CdTlNaF6 (Imm2, #44), element: F, temperature: 800, vacancies: 0 | PET-MAD, by classical dynamics | log10 D*(F) at 800 K (value or upper limit, perfect crystal, universal-potential MD) -6.73 cm²/s | log ionic conductivity log₁₀ σ_F at 800 K, or its upper bound, from universal-potential MD simulations of the ideal crystal -1.43 S/cm